Simulation summary

Q: What does r2SCAN meta-GGA give for Ru2HfGa in P4/mmm?
A: The interband ε2 (3 eV) is 15 and the interband ε2 (5 eV) is 16.